Calculated properties

crystal, symmetry, system, theory, remark, result
orthorhombic Ti₅Cu, Cmmm, -, r2SCAN+rVV10, -, energy of formation 0.04 eV/atom
tetragonal FrCuF₃, P4/mbm, -, HSE06, -, computed band gap 4.94 eV
Tb3CoGaS7, P63, -, r2SCAN, 4f levels left out, computed least direct gap 0.67 eV
monoclinic Rb₅Zr₄F₂₁, P2₁, -, r2SCAN, -, energy above hull 9 meV/atom; cohesive energy 5.28 eV/atom; density 3.95 g/cm³
"cubic CdSe(110)/cubic GeTe(110) heterojunction, coincidence cell 2", -, -, r2SCAN+rVV10 with HSE06 band edges, -, valence offset (film less substrate) -1.24 eV; conduction offset (film less substrate) -0.131 eV
monoclinic Sc₃AsS₂Se₄, Cm, under uniaxial strain of +2.25% in the [010] direction, HSE06+D3(BJ), -, "computed smallest direct gap 1.584 eV; energy relative to the unstrained cell 3.683 meV/atom; uniaxial stress, positive in tension 2.404 GPa"
monoclinic Cs₂MgU₂S₆, C2/m, -, r2SCAN+rVV10, -, site moments (U) 1.92 μB
orthorhombic W₂Co₅Ir₅, Pmmm, 1/1 superlattice, LDA, -, density of states within about 0.4 eV of the Fermi level 1.065 states/eV per atom; largest spin moment on one atom 0.000 μB